DFT results

r²SCAN+U predicts that silver manganese fluoride (Ag2MnF5) (C2/c) has a stiffness coefficient c44 of 18.2 GPa, a stiffness coefficient c55 of 20.8 GPa, a stiffness coefficient c66 of 8.7 GPa, a stiffness coefficient c15 of 1.7 GPa, a stiffness coefficient c25 of -13.1 GPa and a stiffness coefficient c35 of -17.7 GPa.
DFT-r2SCAN gives glassy Zr50Si31Al19 (remark: a learned potential made the glass; not converged) a 300 K thermopower of -0.1 uV/K.
optB88-vdW gives a sheet of W3Mo2S7Se3 (Cm) (2 layers) a cleavage energy Ecl of 0.50 J m-2.
DFT-r2SCAN predicts that MgZnCo4S8 (F-43m) (remark: signs depend on the cell's orientation) has an ionic Pockels coefficient r41 of -0.17 pm/V.